DFT results

1. B20 AuBe: DFT-r2SCAN Au 5d partial density of states at the Fermi level per eV per Au atom 0.085
2. Np(PO$_4$)F in Pnma, #62: r2SCAN+U energy above the convex hull 0.0 meV per atom, ρ$_{calc}$ 6.10 g/cm³
3. yttrium pentaphosphide (YP$_5$) in P2$_1$/m, #11, +0.8% uniaxial deformation along [010]: r2SCAN+D3(BJ)-ATM calculated electronic band gap 0.31 eV
4. Ga$_2$VMoO$_6$ in C2/c, #15: r2SCAN+U single-axis rms displacement u$_{rms}$ (Ga, 0 K) 0.037 Å, single-axis rms displacement u$_{rms}$ (V, 0 K) 0.038 Å, single-axis rms displacement u$_{rms}$ (Mo, 0 K) 0.033 Å, single-axis rms displacement u$_{rms}$ (O, 0 K) 0.055 Å
5. Rb$_3$ScU$_2$Se$_6$ in C2/m, #12: r2SCAN+rVV10 avg. Bader charge (Rb) 0.78 e, avg. Bader charge (Sc) 1.80 e, avg. Bader charge (U) 1.84 e, avg. Bader charge (Se) -1.31 e
6. LaSc$_2$Fe$_9$ in R$\bar{3}$m, #166: DFT-r2SCAN density of states at the Fermi energy 0.64 per eV per atom
7. Ag$_2$Ga$_2$Sn in P4/mbm, #127: DFT-r2SCAN calculated electronic band gap 0.00 eV
8. Ag$_2$MgGeSe$_4$ in I$\bar{4}$, #82: strained cells' stresses (r2SCAN) longitudinal modulus C$_L$ as entered in AMSET 70 GPa